According to DFT-r2SCAN, rhombohedral Cu3Ni3Te8 (space group R-3m, no. 166) has a magnetization M of 0.1 μB/atom. According to r2SCAN+rVV10, AgSe (space group Cmcm) has a Drude plasma energy ħΩ_p of 3.01 eV, a Fermi velocity vF (rms) of 5.00 ×10⁵ m/s, a figure of merit ρ0λ of 27.9 ×10⁻¹⁶ Ω m², an ωp,min of 1.16 eV, a largest principal value of ωp of 3.68 eV and a product of resistivity and electron mean free path along the most favourable axis of 18.1 ×10⁻¹⁶ Ω m². At the DFT-HSE06 level, monoclinic Cs2RbCrO4 (space group C2, no. 5) shows a computed electronic band gap of 2.4 eV. At the DFT-r2SCAN level, monoclinic Ba2AgGa (space group P21/m, no. 11) shows a Drude plasma energy ħΩ_p of 1.22 eV, a Fermi velocity vF (rms) of 2.58 ×10⁵ m/s, a figure of merit ρ0λ of 95.8 ×10⁻¹⁶ Ω m², an ωp,min of 0.76 eV, a largest principal value of ωp of 1.68 eV and a product of resistivity and electron mean free path along the most favourable axis of 55.9 ×10⁻¹⁶ Ω m². According to rev-vdW-DF2, SnTe3 (space group P4/nmm) has an electronic DOS in a window of about ±0.2 eV centered on the Fermi energy of 0.464 states/eV per atom. At the MACE-MPA-0 (machine-learned potential) level, B2 CoAl (space group Pm-3m, no. 221) (remark: without LO-TO splitting) shows a maximum zone-center phonon frequency (no LO-TO splitting) of 289 1/cm. At the DFT-r2SCAN level, tetragonal Ca2RuGaN (space group P4/mmm, no. 123) shows a computed electronic band gap of 0.0 eV. According to DFT-r2SCAN, orthorhombic Nb6MoRu5 (space group Immm, no. 71) has a R at λ = 450 nm of 63 %, a R at λ = 550 nm of 60 %, a R at λ = 633 nm of 58 % and a R at λ = 650 nm of 58 %. At the DFT-r2SCAN level, the (111) monoclinic La2MnTiO6 surface (space group P21/c, no. 14) shows a surface ionization potential of 4.1 eV. According to DFT-r2SCAN, monoclinic NaV5S8 (space group Cm, no. 8) has a nearest-neighbour V–S distance of 2.28 Å and a nearest-neighbour Na–S distance of 3.06 Å. At the DFT-PBEsol level, trigonal Ru2CoAl3 (space group P-3m1, no. 164) shows an atomic volume of 13 Å³/atom. According to DFT-r2SCAN, Ba3Cu2 (space group P-3m1) has a formation energy from the elements of 0.1 eV per atom. According to PET-OMAD-S (machine-learned potential), SrPbCl4 (space group P4/mmm) has a formation energy from the elements of -1.9 eV per atom. According to DFT-r2SCAN, orthorhombic ZrCoAu (space group Cmcm, no. 63) has an absolute value of eQV_zz/h at the cobalt nucleus of 48.3 MHz and a highest nuclear quadrupole resonance frequency of cobalt of 10.2 MHz. At the r2SCAN+rVV10 level, tetragonal La5Sb4S (space group I4/m, no. 87) shows a Sb-site Vzz of -0.46 ×10²¹ V/m², an electric field gradient asymmetry η at the antimony nucleus of 0.05, an absolute value of eQV_zz/h at the antimony nucleus of 6.07 MHz, a highest nuclear quadrupole resonance frequency of antimony of 1.82 MHz, a S-site Vzz of 0.99 ×10²¹ V/m² and an electric field gradient asymmetry η at the sulfur nucleus of 0.00. According to PET-OMat-S (machine-learned potential), monoclinic Gd2Si2O7 (space group C2/m, no. 12) (under 5 GPa) has a lowest ω_opt(Γ) (< 0 if imaginary) of 71.31 1/cm. At the DFT-r2SCAN level, the (100) tetragonal Cs2SnCl4Br2 surface (space group I4/mmm, no. 139) (15.0 Å thin film) shows a surface energy of 0.1 J/m^2. At the DFT-r2SCAN level, orthorhombic SrAgSi2 (space group Cmcm, no. 63) shows an interband part of Im ε(ω) at a photon energy of 3 eV of 12 and an interband part of Im ε(ω) at a photon energy of 5 eV of 7.4. At the r2SCAN+rVV10 level, orthorhombic CsNa2Sn2Cl7 (space group Imm2, no. 44) shows a distance to the convex hull of 40 meV/atom, an atomization energy per atom of 3.30 eV per atom, a D_calc of 3.19 g/cc and a formation energy with SOC of -1.702 eV per atom. At the r2SCAN+U level, CaCo2(P2O7)2 (space group P1) shows a density-of-states mass of conduction electrons of 13 m0, an effective density of states in the conduction band at 300 K of 1.2e+21 cm⁻³, an energy offset of the next same-spin conduction band of 0.22 eV, an effective mass (holes) of 14 m0, a hole DOS mass mdh of 11 m0 and a hole effective density of states (Nv) at 300 K of 9e+20 cm⁻³. According to DFT-PBEsol, rhombohedral Ag3NO3Se (space group R3c, no. 161) (under uniaxial strain of +1.5% in the [1-100] direction, other dimensions fixed) has a CBM effective mass of 0.53 m0. At the r2SCAN+rVV10 level, monoclinic MgGaTe3 (space group P21/m, no. 11) shows an average Bader charge of Mg of 1.61 e, an average Bader charge of Ga of 0.68 e and an average Bader charge of Te of -0.76 e. At the DFT-HSE06 level, the P vacancy next to S substituting for P in zinc-blende InP (space group F-43m, no. 216) (remark: the host may rearrange around S_P–v_P(0)) shows a metastable transition level ε(0/+) measured from the VBM of 0.68 eV and a metastable transition level ε(0/+) measured down from the CBM of 0.68 eV. According to DFT-r2SCAN, the (101) tetragonal AgPdO2 surface (space group I41/amd, no. 141) (slab: large) has a H2O adsorption energy (r2SCAN) of -1.02 eV.